Computed values

[r2SCAN] Ti2Co2Ag (P4/mbm, #127): cell volume per atom = 13.9 Å3/atom
[r²SCAN shifted to the HSE06 gap] palladium(III) chloride (C2/c, #15): theoretical absorption threshold measured from the band-gap energy = 0.17 eV, threshold energy for direct absorption of 10 per micrometer = 1.61 eV, α_dir(589 nm) = 67 per μm, ideal solar cell efficiency for a 0.5 μm thick absorber with direct absorption only = 27.6 %